DFT results

crystal	symmetry	case	functional	result
tetragonal MgSO4	I-4, no. 82	-	r2SCAN	splitting of the top two valence bands 0.00 eV
tetragonal LiGa3I4	I4/mmm, no. 139	-	r2SCAN+rVV10 shifted to the HSE06 gap	refractive index extrapolated to infinite wavelength 2.73; ion-clamped dielectric constant 7.47; index of refraction at 589 nm 3.19; long-wavelength Δn 0.068; birefringence at 589 nm 0.111; direct absorption onset at α = 1 μm⁻¹ 1.87 eV
FeCr2IrO8	Cmmm	-	r2SCAN+U	CIELAB lightness L* 52; CIE a* 3; b* -1; CIELAB chroma 3
cubic HfMnIr2	Fm-3m, no. 225	-	AM05	V/N 15.3 Å³/atom
orthorhombic Ba2Sr3Pd	Immm, no. 71	-	r2SCAN	elastic constant C44 10.0 GPa; elastic constant C55 5.0 GPa; elastic constant C66 11.2 GPa
orthorhombic Hf3ZrCo2	Pmc2_1, no. 26	-	r2SCAN	average imaginary part of the interband relative permittivity (800–2500 nm) 29
MgSi16O32	P2/m	-	r2SCAN	mean onsite force constant of the magnesium atoms 9 N/m; mean onsite force constant of the silicon atoms 792 N/m; mean onsite force constant of the oxygen atoms 419 N/m
orthorhombic K3Au5In	Imma, no. 74	-	r2SCAN	reflectance at a wavelength of 450 nm 54 %; reflectance at a wavelength of 550 nm 53 %; reflectance at a wavelength of 633 nm 54 %; reflectance at a wavelength of 650 nm 53 %
KC3O4N5	P21/c	-	HSE06	computed energy band gap 2.53 eV
RbFeS2	C2/c	at 300 K	r2SCAN+rVV10	cutoff frequency for 50% of the phonon heat transport in 100 nm grains 68 cm-1; cutoff frequency for 90% of the phonon heat transport in 100 nm grains 216 cm-1
monoclinic La2Pd2In3	C2/m, no. 12	-	r2SCAN	La-site V_zz 8.67 ×10²¹ V/m²; asymmetry parameter of the electric field gradient at La 0.63; modulus of the lanthanum nuclear quadrupole coupling e²Qq/h 43.2 MHz; position of the highest-frequency peak in the lanthanum NQR spectrum 8.86 MHz; Pd-site V_zz 8.01 ×10²¹ V/m²; asymmetry parameter of the electric field gradient at Pd 0.62
Ti2Pd9Au	P4/mmm	-	r2SCAN	Re(ε) at 633 nm -4.2; optical dielectric constant (imaginary part, 633 nm) 39